First-principles data

r2SCAN meta-GGA predicts that Au6In in P4/mmm has a reflectance (450 nm) of 49 %, a reflectance (550 nm) of 73 %, a reflectance (633 nm) of 85 % and a reflectance (650 nm) of 86 %.